We ran DFT (r2SCAN) on Ag3AuF8 [C222] (remark: has imaginary modes; without LO-TO splitting) and found that its highest-frequency Γ mode without LO–TO splitting is 587 cm⁻¹.